DFT results

compound; space group; method; result
CuMnTi6; #139; r2SCAN meta-GGA; "quadrupole coupling size (Cu) 3.25 MHz; highest NQR line (Cu) 1.62 MHz"
Al4IrEuSi2; #123; r2SCAN meta-GGA; "quadrupole coupling size (Al) 10.4 MHz; highest NQR line (Al) 2.82 MHz; field gradient's asymmetry (Si) 0.00"
CrMnGeF6; #9; r2SCAN+U; "quadrupole coupling size (Cr) 4.56 MHz; highest NQR line (Cr) 2.32 MHz; field gradient Vzz (Ge) -15.8 ×10²¹ V/m²; field gradient's asymmetry (Ge) 0.12; quadrupole coupling size (Ge) 74.9 MHz; highest NQR line (Ge) 12.5 MHz"
Cu3Pd2La; #65; r2SCAN meta-GGA; "quadrupole coupling size (Pd) 188 MHz; highest NQR line (Pd) 52.2 MHz"
NpSrKO4; #107; r2SCAN+U; "quadrupole coupling size (Sr) 46.9 MHz; highest NQR line (Sr) 7.81 MHz"
Pd2CuIn; P4/mmm; r2SCAN meta-GGA; "quadrupole coupling size (Cu) 15.1 MHz; highest NQR line (Cu) 7.56 MHz; field gradient Vzz (In) -2.72 ×10²¹ V/m²; field gradient's asymmetry (In) 0.00; quadrupole coupling size (In) 50.7 MHz; highest NQR line (In) 8.45 MHz"
EuRbO2; #166; r2SCAN meta-GGA; "quadrupole coupling size (O) 0.883 MHz; highest NQR line (O) 0.265 MHz"
GdCuSi; P63/mmc; r2SCAN meta-GGA; "quadrupole coupling size (Cu) 35.8 MHz; highest NQR line (Cu) 17.9 MHz; field gradient Vzz (Si) -0.13 ×10²¹ V/m²; field gradient's asymmetry (Si) 0.00"
Ba(BF4)3; P63/m; r2SCAN meta-GGA; "quadrupole coupling size (B) 0.199 MHz; highest NQR line (B) 0.105 MHz"
PdNiNb2; #123; r2SCAN meta-GGA; "quadrupole coupling size (Ni) 7.84 MHz; highest NQR line (Ni) 3.92 MHz; field gradient Vzz (Pd) -0.26 ×10²¹ V/m²; field gradient's asymmetry (Pd) 0.00; quadrupole coupling size (Pd) 4.08 MHz; highest NQR line (Pd) 1.22 MHz"
Au2LaAs2; #139; r2SCAN meta-GGA; "quadrupole coupling size (As) 130 MHz; highest NQR line (As) 64.8 MHz"
PtPd3Rb2O6; #166; r2SCAN meta-GGA; "quadrupole coupling size (O) 3.30 MHz; highest NQR line (O) 0.873 MHz"
Rb3Cu2ZnF9; C2; r2SCAN+U; "quadrupole coupling size (Zn) 2.40 MHz; highest NQR line (Zn) 0.675 MHz"
PdNiLaGe2; #119; r2SCAN meta-GGA; "quadrupole coupling size (Ni) 1.98 MHz; highest NQR line (Ni) 0.991 MHz; field gradient Vzz (Pd) 2.21 ×10²¹ V/m²; field gradient's asymmetry (Pd) 0.00; quadrupole coupling size (Pd) 35.3 MHz; highest NQR line (Pd) 10.6 MHz"
OsSrNa2Cl8; #10; r2SCAN+rVV10; "quadrupole coupling size (Sr) 68.7 MHz; highest NQR line (Sr) 10.5 MHz"
NpAlBaO6; #149; r2SCAN meta-GGA; "quadrupole coupling size (O) 1.62 MHz; highest NQR line (O) 0.482 MHz"